First-principles data

## MgAu7 [Fm-3m]
r2SCAN meta-GGA results
colour CIELAB (L*): 84
colour CIELAB (a*): 17
colour CIELAB (b*): 19
colour CIELAB (C*): 25